compound & space group & theory & remark & E_f [eV/atom] & lab value \\
\hline
BaNd₂Ti₃O₁₀ & Cmcm & DFT-r2SCAN & - & -3.53 & - \\
dinickel germanide (Ni₂Ge) & P6₃/mmc & DFT-r2SCAN & - & -0.25 & Ni2Ge (Pnma): formation enthalpy = -111 kJ/mol \\
Hg₃Zn₂Se₂Te₃ & Imm2 & AM05 & doubtful: it includes the strain energy of another functional's geometry & -0.30 & - \\
BaAt₂ & P3̄m1 & PET-MAD-S 1.6+D3(BJ) (machine-learned potential) & - & -1.86 & - \\
Lu7ThV8O24 & Pm & DFT-r2SCAN & - & -3.27 & - \\
Ag₃Al & Pmmn & DFT-r2SCAN & - & -0.03 & - \\
PtGe32Si31 & P-43m & DFT-r2SCAN & - & 0.03 & - \\
Zr₂Zn₂Sn & Pmmm & DFT-r2SCAN & - & -0.41 & - \\
Tl4PbPu3O12 & Im-3m & DFT-r2SCAN & - & -1.99 & - \\
KNiSbBr₂Cl₄ & C2 & PET-OMat-S (machine-learned potential) & - & -1.12 & - \\
YLuBi₂O₈ & C2 & SevenNet-0 (machine-learned potential) & - & -2.04 & - \\
LiAgGe2 & P-6m2 & DFT-PBEsol & - & 0.57 & - \\
Ca₉Y₂O₁₂ & C2/m & DFT-HSE06 & - & -3.11 & - \\
La₂Bi₄O₉ & P1 & DFT-r2SCAN & - & -2.10 & - \\
Zr₃AlC & Pm3̄m & PET-MAD-S 1.6 (machine-learned potential) & - & -0.69 & - \\
AuAgSn & Imm2 & DFT-r2SCAN & - & -0.04 & - \\